First-principles data

r²SCAN with HSE06 band edges run on SrMgP3O2N5 (P21/c), promethium atom occupying a strontium lattice site (PmSr) finished: unpaired electrons outside 4f shells (charge +1) = 0.00, unpaired electrons outside 4f shells (charge 0) = 1, unpaired electrons outside 4f shells (charge -1) = 0.00, unpaired electrons outside 4f shells (charge -2) = 1, unpaired electrons outside 4f shells (charge -3) = 0.00
r²SCAN with HSE06 band edges run on HoCuS2 (Pnma), Ho on Cu's site finished: unpaired electrons outside 4f shells (charge +2) = 0.00, unpaired electrons outside 4f shells (charge +1) = 1
r²SCAN with HSE06 band edges run on Cd2GeSiP4 (I-4), samarium atom occupying a cadmium lattice site (SmCd), site 2c at 0 0.5 0.25 finished: unpaired electrons outside 4f shells (charge +1) = 0.00, unpaired electrons outside 4f shells (charge 0) = 1, unpaired electrons outside 4f shells (charge -1) = 0.00
r²SCAN with HSE06 band edges run on NdOCl (P4/nmm), zirconium atom occupying a neodymium lattice site (ZrNd) finished: unpaired electrons outside 4f shells (charge +1) = 0.00, unpaired electrons outside 4f shells (charge 0) = 1